Within r2SCAN+U, Ca2CoSbO6 (P21/c) is found to have an electron DOS mass mde of 13 m_0, a conduction-band effective DOS at 300 K of 1.2e+21 cm⁻³, a ΔE to next CB (same spin) of 0.00 eV, an effective hole mass of 1.6 m_0, a m*_DOS,h of 2.7 m_0 and an effective DOS Nv (T = 300 K) of 1.1e+20 cm⁻³.

Within r2SCAN+rVV10, C24H18Cl2N2PdS2 (P-1) is found to have an electron DOS mass mde of 6.3 m_0, a conduction-band effective DOS at 300 K of 4e+20 cm⁻³, a splitting between the lowest and second-lowest conduction bands of 1.38 eV, an effective hole mass of 4.5 m_0, a m*_DOS,h of 7.1 m_0 and an effective DOS Nv (T = 300 K) of 4.7e+20 cm⁻³.

Within r2SCAN+rVV10, Cs2TcI5Br (I4mm) is found to have an electron DOS mass mde of 2.5 m_0, a conduction-band effective DOS at 300 K of 9.8e+19 cm⁻³, a ΔE to next CB (same spin) of 0.07 eV, an effective hole mass of 0.92 m_0, a m*_DOS,h of 1.9 m_0 and an effective DOS Nv (T = 300 K) of 6.4e+19 cm⁻³.

Within r2SCAN+rVV10, Cs2CeAc2S6 (cesium cerium actinium sulfide) (C2/m) is found to have an electron DOS mass mde of 33 m_0, a conduction-band effective DOS at 300 K of 4.7e+21 cm⁻³, a splitting between the lowest and second-lowest conduction bands of 0.14 eV, an effective hole mass of 2.3 m_0, a m*_DOS,h of 3.6 m_0 and an effective DOS Nv (T = 300 K) of 1.7e+20 cm⁻³.

Ca3PbF2 (calcium lead fluoride) (Cmcm) was studied in DFT-r2SCAN, where its electron DOS mass mde equals 0.95 m_0, its conduction-band effective DOS at 300 K equals 2.3e+19 cm⁻³, its splitting between the lowest and second-lowest conduction bands equals 0.00 eV, its effective hole mass equals 1.5 m_0, its m*_DOS,h equals 3.9 m_0 and its effective DOS Nv (T = 300 K) equals 1.9e+20 cm⁻³.

Within DFT-r2SCAN, Am(IO3)3 (P21/c) is found to have an electron DOS mass mde of 12 m_0, a conduction-band effective DOS at 300 K of 9.9e+20 cm⁻³, a ΔE to next CB (same spin) of 0.00 eV, a separation between Ec↑ and Ec↓ of 1.54 eV, an effective hole mass of 47 m_0 and a m*_DOS,h of 11 m_0.

Within r2SCAN+rVV10, C11H15BF2 (P-1) is found to have an electron DOS mass mde of 4.8 m_0, a conduction-band effective DOS at 300 K of 2.6e+20 cm⁻³, a splitting between the lowest and second-lowest conduction bands of 0.09 eV, an effective hole mass of 1.6 m_0, a m*_DOS,h of 3.0 m_0 and an effective DOS Nv (T = 300 K) of 1.3e+20 cm⁻³.

rock-salt PbSe (Fm-3m) was studied in r2SCAN+rVV10, where its electron DOS mass mde equals 0.39 m_0, its conduction-band effective DOS at 300 K equals 6.2e+18 cm⁻³, its splitting between the lowest and second-lowest conduction bands equals 1.28 eV, its effective hole mass equals 0.15 m_0, its m*_DOS,h equals 0.36 m_0 and its effective DOS Nv (T = 300 K) equals 5.5e+18 cm⁻³. In the lab, it shows a hole mass of 0.34 m_e (weighted average).

C12H12BrIO2 (P-1) was studied in r2SCAN+rVV10, where its electron DOS mass mde equals 9.4 m_0, its conduction-band effective DOS at 300 K equals 7.3e+20 cm⁻³, its splitting between the lowest and second-lowest conduction bands equals 0.00 eV, its effective hole mass equals 9.3 m_0, its m*_DOS,h equals 9.9 m_0 and its effective DOS Nv (T = 300 K) equals 7.8e+20 cm⁻³.

K2LiAsO4 (C2/m) was studied in DFT-r2SCAN, where its electron DOS mass mde equals 0.51 m_0, its conduction-band effective DOS at 300 K equals 9.2e+18 cm⁻³, its splitting between the lowest and second-lowest conduction bands equals 1.52 eV, its effective hole mass equals 14 m_0, its m*_DOS,h equals 11 m_0 and its effective DOS Nv (T = 300 K) equals 9e+20 cm⁻³.

RbMnF4 (rubidium manganese fluoride) (P21/c) was studied in r2SCAN+U, where its electron DOS mass mde equals 9.6 m_0, its conduction-band effective DOS at 300 K equals 7.4e+20 cm⁻³, its ΔE to next CB (same spin) equals 0.00 eV, its separation between Ec↑ and Ec↓ equals 1.78 eV, its effective hole mass equals 4.4 m_0 and its m*_DOS,h equals 4.1 m_0.

Within r2SCAN+U, Ti2VO6 (P42/mnm) is found to have an electron DOS mass mde of 9.1 m_0, a conduction-band effective DOS at 300 K of 6.9e+20 cm⁻³, a ΔE to next CB (same spin) of 0.00 eV, an effective hole mass of 9.9 m_0, a m*_DOS,h of 11 m_0 and an effective DOS Nv (T = 300 K) of 9.6e+20 cm⁻³.